Simulation summary

| compound | space group | method | width of the Fermi-level window between the doping limits [eV] |
|---|---|---|---|
| ordered Ga₀.₅Al₀.₅N | P3m1 | derived from HSE06, and from the study of doping limits (r2SCAN, against HSE06's band edges) | 4.38 |